Computed values

crystal  symmetry  method  result
orthorhombic Ag10 Ba1 Ga2  Fmmm  DFT (r2SCAN)  energy above the convex hull 53 meV per atom; E$_{coh}$ per atom 2.89 eV per atom; electronic density of states at the Fermi level N(E$_{F}$) 0.28 per eV per atom; band-structure Sommerfeld coefficient γ$_{band}$ 8.6 mJ/(mol K²); mass per unit volume 8.94 g/cm³
rhombohedral Co7 La12 Y1  R$\bar{3}$  DFT (r2SCAN)  energy above the convex hull 118 meV per atom; E$_{coh}$ per atom 4.17 eV per atom; electronic density of states at the Fermi level N(E$_{F}$) 0.86 per eV per atom; band-structure Sommerfeld coefficient γ$_{band}$ 40.4 mJ/(mol K²); mass per unit volume 6.31 g/cm³
hexagonal Pd1 Si2 Y3 Zn3  P$\bar{6}$2m  DFT (r2SCAN)  energy above the convex hull 0.0 meV per atom; E$_{coh}$ per atom 4.10 eV per atom; electronic density of states at the Fermi level N(E$_{F}$) 0.42 per eV per atom; band-structure Sommerfeld coefficient γ$_{band}$ 8.91 mJ/(mol K²); mass per unit volume 6.02 g/cm³
monoclinic Cu2 Ge4 Sr3  C2/m  DFT (r2SCAN)  energy above the convex hull 1 meV per atom; E$_{coh}$ per atom 3.76 eV per atom; electronic density of states at the Fermi level N(E$_{F}$) 0.40 per eV per atom; band-structure Sommerfeld coefficient γ$_{band}$ 8.55 mJ/(mol K²); mass per unit volume 5.29 g/cm³
trigonal Ge2 Sb2 Se5  P$\bar{3}$m1  r2SCAN+rVV10  energy above the convex hull 65 meV per atom; E$_{coh}$ per atom 3.23 eV per atom; electronic density of states at the Fermi level N(E$_{F}$) 0.09 per eV per atom; band-structure Sommerfeld coefficient γ$_{band}$ 1.89 mJ/(mol K²); mass per unit volume 5.69 g/cm³; formation energy per atom including spin-orbit coupling -0.199 eV per atom
Sr3Ag2  R-3  DFT (r2SCAN)  energy above the convex hull 0.0 meV per atom; E$_{coh}$ per atom 2.46 eV per atom; electronic density of states at the Fermi level N(E$_{F}$) 0.65 per eV per atom; band-structure Sommerfeld coefficient γ$_{band}$ 7.60 mJ/(mol K²); mass per unit volume 4.44 g/cm³
hexagonal Cu6 Ge1 Pd1  P$\bar{6}$m2  DFT (r2SCAN)  energy above the convex hull 59 meV per atom; E$_{coh}$ per atom 3.96 eV per atom; electronic density of states at the Fermi level N(E$_{F}$) 0.31 per eV per atom; band-structure Sommerfeld coefficient γ$_{band}$ 5.76 mJ/(mol K²); mass per unit volume 9.41 g/cm³
La5Co2Ga  I4/mcm  DFT (r2SCAN)  energy above the convex hull 75 meV per atom; E$_{coh}$ per atom 4.15 eV per atom; electronic density of states at the Fermi level N(E$_{F}$) 0.73 per eV per atom; band-structure Sommerfeld coefficient γ$_{band}$ 13.76 mJ/(mol K²); mass per unit volume 6.84 g/cm³
Hf6PtSe2  P-62m  DFT (r2SCAN)  energy above the convex hull 150 meV per atom; E$_{coh}$ per atom 6.19 eV per atom; electronic density of states at the Fermi level N(E$_{F}$) 0.43 per eV per atom; band-structure Sommerfeld coefficient γ$_{band}$ 9.00 mJ/(mol K²); mass per unit volume 13.5 g/cm³; formation energy per atom including spin-orbit coupling -0.757 eV per atom
orthorhombic Sr3 Zn1  Pnma  DFT (r2SCAN)  energy above the convex hull 11 meV per atom; E$_{coh}$ per atom 1.80 eV per atom; electronic density of states at the Fermi level N(E$_{F}$) 0.81 per eV per atom; band-structure Sommerfeld coefficient γ$_{band}$ 7.68 mJ/(mol K²); mass per unit volume 3.13 g/cm³
GdURu2  P4/mmm  DFT (r2SCAN)  energy above the convex hull 86 meV per atom; E$_{coh}$ per atom 5.87 eV per atom; electronic density of states at the Fermi level N(E$_{F}$) 0.62 per eV per atom; band-structure Sommerfeld coefficient γ$_{band}$ 5.84 mJ/(mol K²); mass per unit volume 12.53 g/cm³; formation energy per atom including spin-orbit coupling -0.393 eV per atom
tetragonal Cu2 Hf1 Sc3  P4/mmm  DFT (r2SCAN)  energy above the convex hull 46 meV per atom; E$_{coh}$ per atom 4.52 eV per atom; electronic density of states at the Fermi level N(E$_{F}$) 0.80 per eV per atom; band-structure Sommerfeld coefficient γ$_{band}$ 11.34 mJ/(mol K²); mass per unit volume 6.41 g/cm³; formation energy per atom including spin-orbit coupling -0.149 eV per atom
Sc2MoGe2  P4/mbm  DFT (r2SCAN)  energy above the convex hull 61 meV per atom; E$_{coh}$ per atom 4.96 eV per atom; electronic density of states at the Fermi level N(E$_{F}$) 0.37 per eV per atom; band-structure Sommerfeld coefficient γ$_{band}$ 4.35 mJ/(mol K²); mass per unit volume 6.11 g/cm³
orthorhombic Ca3 Pd1 Pt2  Cmmm  DFT (r2SCAN)  energy above the convex hull 34 meV per atom; E$_{coh}$ per atom 4.47 eV per atom; electronic density of states at the Fermi level N(E$_{F}$) 0.26 per eV per atom; band-structure Sommerfeld coefficient γ$_{band}$ 3.66 mJ/(mol K²); mass per unit volume 8.12 g/cm³; formation energy per atom including spin-orbit coupling -0.801 eV per atom
tetragonal Ga5 La1 Sc4  P4/mmm  DFT (r2SCAN)  energy above the convex hull 78 meV per atom; E$_{coh}$ per atom 4.05 eV per atom; electronic density of states at the Fermi level N(E$_{F}$) 0.42 per eV per atom; band-structure Sommerfeld coefficient γ$_{band}$ 9.9 mJ/(mol K²); mass per unit volume 5.51 g/cm³
tetragonal Au2 Mg1 Zn2  I4/mmm  DFT (r2SCAN)  energy above the convex hull 36 meV per atom; E$_{coh}$ per atom 2.63 eV per atom; electronic density of states at the Fermi level N(E$_{F}$) 0.28 per eV per atom; band-structure Sommerfeld coefficient γ$_{band}$ 3.30 mJ/(mol K²); mass per unit volume 10.47 g/cm³; formation energy per atom including spin-orbit coupling -0.344 eV per atom
Ca2Pd4Si3  Cmce  DFT (r2SCAN)  energy above the convex hull 74 meV per atom; E$_{coh}$ per atom 4.60 eV per atom; electronic density of states at the Fermi level N(E$_{F}$) 0.43 per eV per atom; band-structure Sommerfeld coefficient γ$_{band}$ 9.18 mJ/(mol K²); mass per unit volume 6.42 g/cm³
trigonal Co8 Zn3 Zr1  P3m1  DFT (r2SCAN)  energy above the convex hull 87 meV per atom; E$_{coh}$ per atom 4.02 eV per atom; electronic density of states at the Fermi level N(E$_{F}$) 0.83 per eV per atom; band-structure Sommerfeld coefficient γ$_{band}$ 23.4 mJ/(mol K²); mass per unit volume 8.35 g/cm³
orthorhombic Mg6 Pt2 Sn1  Immm  DFT (r2SCAN)  energy above the convex hull 75 meV per atom; E$_{coh}$ per atom 3.27 eV per atom; electronic density of states at the Fermi level N(E$_{F}$) 0.38 per eV per atom; band-structure Sommerfeld coefficient γ$_{band}$ 8.10 mJ/(mol K²); mass per unit volume 5.88 g/cm³; formation energy per atom including spin-orbit coupling -0.488 eV per atom
Y5Co2Rh  I4/mcm  DFT (r2SCAN)  energy above the convex hull 51 meV per atom; E$_{coh}$ per atom 4.70 eV per atom; electronic density of states at the Fermi level N(E$_{F}$) 0.81 per eV per atom; band-structure Sommerfeld coefficient γ$_{band}$ 15.28 mJ/(mol K²); mass per unit volume 6.00 g/cm³
monoclinic Co1 Rh1 S4  P2$_{1}$/c  DFT (r2SCAN)  energy above the convex hull 6 meV per atom; E$_{coh}$ per atom 4.18 eV per atom; electronic density of states at the Fermi level N(E$_{F}$) 0.23 per eV per atom; band-structure Sommerfeld coefficient γ$_{band}$ 3.30 mJ/(mol K²); mass per unit volume 5.34 g/cm³
cubic Bi1 Fe1 La3  Pm$\bar{3}$m  r2SCAN+rVV10  energy above the convex hull 138 meV per atom; E$_{coh}$ per atom 4.45 eV per atom; electronic density of states at the Fermi level N(E$_{F}$) 0.72 per eV per atom; band-structure Sommerfeld coefficient γ$_{band}$ 8.50 mJ/(mol K²); mass per unit volume 7.91 g/cm³; formation energy per atom including spin-orbit coupling -0.403 eV per atom
Cu2AuSn4  R-3m  DFT (r2SCAN)  energy above the convex hull 35 meV per atom; E$_{coh}$ per atom 3.48 eV per atom; electronic density of states at the Fermi level N(E$_{F}$) 0.34 per eV per atom; band-structure Sommerfeld coefficient γ$_{band}$ 5.60 mJ/(mol K²); mass per unit volume 8.94 g/cm³; formation energy per atom including spin-orbit coupling -0.012 eV per atom
orthorhombic Ru1 Sc2 Y1  Cmcm  DFT (r2SCAN)  energy above the convex hull 58 meV per atom; E$_{coh}$ per atom 4.94 eV per atom; electronic density of states at the Fermi level N(E$_{F}$) 0.91 per eV per atom; band-structure Sommerfeld coefficient γ$_{band}$ 8.64 mJ/(mol K²); mass per unit volume 5.03 g/cm³